Within r²SCAN, tetragonal LaNi₂P₂ [I4/mmm] is found to have a unit cell volume of 160.2 Å³ and a number of atoms in the cell of 10.

Within r²SCAN, Ba5Si8O21 [C2/c] is found to have a unit cell volume (136 atoms) of 2134 Å³ and a volume per atom of 15.69 Å³.